Computed values

compound  functional  remark  harmonic lattice specific heat C<sub>V</sub> at 500 K [J g⁻¹ K⁻¹]  harmonic lattice specific heat C<sub>V</sub> at 600 K [J g⁻¹ K⁻¹]
glassy Hf<sub>0.79</sub>La<sub>0.21</sub>O<sub>x</sub>  r2SCAN+rVV10  a learned potential made the glass  0.325  0.335